[r²SCAN] Al3NiPt2Sc3 (space group P-62m): magnetization M = 0.00 Bohr magnetons per atom
[r²SCAN+D4] O5PtS (space group P-1): maximum magnetic moment on an individual atom = 0.68 μB, μ0M = 0.00 T